DFT results

| crystal | symmetry | method | result |
|---|---|---|---|
| AlB2N3 | R32 | DFT-PBE | unit cell volume (hexagonal axes) 355.3 Å³; number of formula units Z 6 |
| A15 Mo3Ge | Pm-3n | SevenNet-l3i5 (machine-learned potential) | unit cell volume 122.6 Å³; number of atoms in the cell 8 |